Calculated properties

Task: estimate the HSE result for GeTe3O8 in Ia-3 (carriers: electrons).
Answer: min[E_CB2(k) − E_CB1(k)] for k near the CBM (HSE06, up to 5 eV) 0.06 eV